Calculated properties

Compound, Space group, Theory, Volume [Å³/atom]
Si2ZrTiO8, Imm2, r2SCAN, 9.7
ZrTeSeCl2, Cm, vdW-DF3-opt1, 25.2
RbTl2PuCl8, #10, r2SCAN+rVV10, 30.8
TiRh4Zn2Si, #123, r2SCAN, 13.3